Calculated properties

Task: estimate the r2SCAN meta-GGA result for NbVGeC [#164].
Answer: interband ε2 (3 eV) 16 and interband ε2 (5 eV) 14

Task: estimate the r2SCAN meta-GGA result for SrYB12 [#123].
Answer: interband ε2 (0.5 eV) 8.2, interband ε2 (0.75 eV) 4.2, interband ε2 (1 eV) 10, interband ε2 (1.25 eV) 3.2, interband ε2 (1.5 eV) 1.6 and interband ε2 (2 eV) 0.83